Computed values

## Sn$_{3}$Ni$_{12}$Sb (#123)
DFT (r2SCAN) results
states at the Fermi level: 0.27 per eV per atom

## In$_{4}$Rh$_{2}$La (#62)
DFT (r2SCAN) results
states at the Fermi level: 0.61 per eV per atom

## Sc2FeZn6 (C2/m)
DFT (r2SCAN) results
states at the Fermi level: 0.47 per eV per atom

## Rh$_{2}$Zr$_{13}$ (#2)
DFT (r2SCAN) results
states at the Fermi level: 1.06 per eV per atom

## PtSbS (Pca21)
DFT (r2SCAN) results
states at the Fermi level: 0.23 per eV per atom

## Ti$_{4}$AlC$_{2}$Bi (#187)
DFT (r2SCAN) results
states at the Fermi level: 0.39 per eV per atom

## Y4PdAg3 (P4/mmm)
DFT (r2SCAN) results
states at the Fermi level: 0.62 per eV per atom

## Ag$_{3}$La (#194)
DFT (r2SCAN) results
states at the Fermi level: 0.56 per eV per atom

## In$_{9}$Cu$_{2}$Ba$_{3}$ (#71)
DFT (r2SCAN) results
states at the Fermi level: 0.39 per eV per atom

## ZnPtIrHf (#119)
DFT (r2SCAN) results
states at the Fermi level: 0.26 per eV per atom

## Ir$_{2}$VTi (#123)
DFT (r2SCAN) results
states at the Fermi level: 0.70 per eV per atom

## In$_{3}$AuLa (#107)
DFT (r2SCAN) results
states at the Fermi level: 0.28 per eV per atom